Calculated properties

DFT-HSE06 gives orthorhombic CsAlH4 a theoretical E_gap of 6.21 eV.
DFT-r2SCAN gives the (10-10) surface of SrCu2Al3 (space group P6/mmm) (remark: on the SrAl side of (10−10), with the saddle 0.53 eV below the gas) a H2O dissociation barrier starting from the gas-phase molecule at the r2SCAN level of 0.00 eV.
r2SCAN + SOC gives electrons in K2ZrO3 (space group Pnma) a Seebeck coefficient α for a doping density of 1e+18/cm³ at 300 K of -414 μV/K, a Seebeck coefficient α for a doping density of 1e+19/cm³ at 300 K of -223 μV/K and a Seebeck coefficient α for a doping density of 1e+20/cm³ at 300 K of -74 μV/K.
DFT-r2SCAN predicts that SrLa2In6 (space group P6/mmm, hexagonal) has a Sr 4d contribution to N(E_F) in states per eV per Sr atom of 0.59, a La 5d contribution to N(E_F) in states per eV per La atom of 0.87, a La 4f contribution to N(E_F) in states per eV per La atom of 0.11, an In 5s contribution to N(E_F) in states per eV per In atom of 0.041 and an In 5p contribution to N(E_F) in states per eV per In atom of 0.30.
DFT-HSE06 gives TaMo2Te6 (space group C2/m) a theoretical E_gap of 0.00 eV.
r2SCAN with HSE06's shift gives amorphous Si52C40N8 at 2.439 g/cm³ (remark: a learned potential made the glass; this method failed a lab check: refractive index) a refractive index n at λ = 633 nm of 2.825.
HSE06 + SOC predicts that electron carriers in BiScSe3 (space group P21/m, monoclinic) has a maximum power factor divided by relaxation time at 300 K of 4.0 ×10¹⁰ W/(m K² s), a maximum power factor divided by relaxation time at 600 K of 10 ×10¹⁰ W/(m K² s) and a maximum power factor divided by relaxation time at 900 K of 16 ×10¹⁰ W/(m K² s).
DFT-HSE06 predicts that substitutional La on the Ba site in BaPdTeO6 (space group P312, trigonal) has a (0/+) thermodynamic transition level above the valence band edge of 2.38 eV and a (0/+) thermodynamic transition level below the conduction band edge of 0.94 eV.